DFT results

Calculations on AgFeCl6 (space group P-1) with r2SCAN+U+rVV10 yield a volume of the conventional unit cell (16 atoms) of 385.1 Å³ and a volume per atom of 24.07 Å³.

With r2SCAN+rVV10, we obtain for zirconium diantimonide (space group P4/nmm) a cell volume V (6 atoms) of 146.0 Å³ and a volume per atom of 24.34 Å³.

With r2SCAN, we obtain for AlCr4Te4 (space group I4/m) a cell volume V of 409.5 Å³ and a number of formula units Z of 2.

With r2SCAN, we obtain for Cu2ScAlSe4 (space group Aem2) a cell volume V (32 atoms) of 734.0 Å³ and a volume per atom of 22.94 Å³.

With r2SCAN, we obtain for GeIr5Mo4 (space group P21/c) a unit cell volume (80 atoms) of 1190 Å³ and a volume per atom of 14.87 Å³.

With PBE, we obtain for VF3 (space group R-3c) a unit-cell volume (hexagonal axes) of 326.2 Å³ and a number of atoms in the cell of 24.

With GFN1-xTB (tight binding), we obtain for Se2Zr3 (space group I4/mmm) (remark: doubtful: it relaxed to a cell whose proportions differ from the given one's by over 8%) a cell volume V of 243.2 Å³, a number of formula units Z of 2 and a volume per atom of 24.32 Å³.

Calculations on YScTa2O8 (space group P1) with PBEsol yield a volume of the unit cell of 135.8 Å³ and a number of formula units Z of 1.

Calculations on KLiNbO6Ta (space group R3) with revPBE (remark: doubtful) yield a unit-cell volume (hexagonal axes, 30 atoms) of 404.0 Å³.

With PBE, we obtain for yttrium monoaluminate (space group Pnma) a conventional cell volume of 209.4 Å³, a number of atoms in the cell of 20 and a volume per atom of 10.47 Å³.

Calculations on lithium nitrate (space group R-3c) with vdW-DF2 yield a volume of the unit cell (hexagonal axes, Z = 6) of 299.7 Å³.

Calculations on Ga2NiPdV12 (space group Fm-3) with MACE-MPA-0 (machine-learned potential) yield a unit cell volume of 857.3 Å³ and a number of atoms in the cell of 64.

Calculations on Pt3S2Se (space group C2/c) with r2SCAN yield a unit cell volume (Z = 4) of 471.6 Å³.

With r2SCAN+U, we obtain for Ba8Cu4(NO4)(AsO4)7 (space group Pm) a cell volume V of 879.8 Å³ and a number of formula units Z of 1.

Calculations on Br3CsTl (space group Pm-3m) with PBE+D3(BJ) yield a cell volume V (5 atoms) of 194.0 Å³ and a volume per atom of 38.79 Å³.

With r2SCAN+U, we obtain for FeO6Os2 (space group C2) a cell volume of 186.7 Å³, a number of formula units Z of 2 and a volume per atom of 10.37 Å³.

Calculations on MgTi2O4 (space group P41212) with r2SCAN yield a conventional cell volume (28 atoms) of 304.6 Å³.

Calculations on C2KS2Zr3 (space group R-3m) with r2SCAN yield a cell volume V (hexagonal axes) of 410.4 Å³ and a number of atoms in the cell of 24.

With r2SCAN, we obtain for ScIn3S6 (space group I41/amd) a unit cell volume of 1898 Å³ and a number of formula units Z of 8.

With PBE, we obtain for O6RuSr2Ti (space group P4/mmm) a volume of the conventional unit cell (Z = 1) of 122.5 Å³.

With PBEsol, we obtain for CoFe3Ni2Pt2 (space group Pmmm) a unit-cell volume (Z = 1) of 96.17 Å³.

With SCAN, we obtain for wurtzite cadmium(II) selenide (space group P63mc) a unit-cell volume of 114.9 Å³ and a number of atoms in the cell of 4.

With rev-vdW-DF2, we obtain for ReS2TaTe2 (space group P3m1) a unit cell volume of 133.8 Å³ and a number of formula units Z of 1.

With r2SCAN, we obtain for MgSc2Fe (space group P4/mmm) a volume of the unit cell of 77.11 Å³ and a number of atoms in the cell of 4.